{"formula": "trigonal SrMgZn2In2", "sg": "No. 164", "xc": "r²SCAN", "principal EFG component V_zz at the Sr site [×10²¹ V/m²]": -0.36, "EFG asymmetry parameter η at the Sr site": 0.00, "Sr quadrupolar coupling constant C_Q (absolute value) [MHz]": 2.66, "highest-frequency Sr NQR line [MHz]": 0.444, "principal EFG component V_zz at the Mg site [×10²¹ V/m²]": 0.02, "principal EFG component V_zz at the Zn site [×10²¹ V/m²]": 4.82}
{"formula": "Ga8As7P", "sg": "F-43m", "case": "electrons", "xc": "HSE06 + SOC", "Seebeck coefficient at 600 K and a carrier concentration of 1e+18 cm⁻³ [μV/K]": -283, "Seebeck coefficient at 600 K and a carrier concentration of 1e+19 cm⁻³ [μV/K]": -154, "Seebeck coefficient at 600 K and a carrier concentration of 1e+20 cm⁻³ [μV/K]": -142}
{"formula": "rhombohedral Sc4CoCu2Zn", "sg": "No. 166", "xc": "r²SCAN", "volume magnetization μ_0M [T]": 0.034, "Fermi-level spin polarization [%]": -17}
{"formula": "orthorhombic Sc3AsSeS", "sg": "No. 44", "case": "-1.5% (001) biaxial strain", "xc": "r²SCAN", "largest Sc–ligand distance in the first coordination shell [angstrom]": 2.791, "strain along the (001) plane normal [%]": 1.047}
{"formula": "ZrSiO4", "sg": "I41/amd", "case": "P on Si's site next to a vacancy of Si", "xc": "HSE06", "remark": "P_Si–v_Si can rearrange into a lower defect; shallow levels aren't counted", "most negative stable charge state [e]": -3}
{"formula": "HfNCl on SnS2", "xc": "r2SCAN+rVV10", "areal binding energy [meV/Å²]": 12.6, "d_int [angstrom]": 3.37, "interfacial dipole [eV]": -0.0580}
{"formula": "rhombohedral Y8NiSe4S3", "sg": "No. 166", "xc": "r²SCAN", "sulfur 3p band centre (filled states only, Fermi level at zero) [eV]": -5.39}
{"formula": "monoclinic Mg5BeS3Te3", "sg": "No. 8", "xc": "PBEsol", "V/N [Å³ per atom]": 25.4}
{"formula": "tetragonal Al2Se5", "sg": "No. 87", "case": "+1% (001) biaxial strain", "xc": "PBEsol", "min. optical phonon freq. at Γ (imag. as negative) [1/cm]": 98.91, "relative permittivity ε_r (electronic contribution, averaged over directions)": 9.935, "orientationally averaged refractive index in the long-wavelength limit": 3.152, "birefringence (n_e − n_o)": -0.775}
{"formula": "monoclinic SrBe(PO4)F", "sg": "No. 9", "xc": "r2SCAN+rVV10", "calculated band gap E_g [eV]": 6.83}
{"formula": "cubic LaNi4P12", "sg": "No. 204", "xc": "r²SCAN", "enthalpy of formation [eV atom⁻¹]": -0.43}
{"formula": "WPt", "sg": "Pmma", "xc": "r²SCAN", "D(E_F) with spin-orbit interaction [per eV per atom]": 0.61, "SOC-corrected cohesive energy [eV atom⁻¹]": 6.60}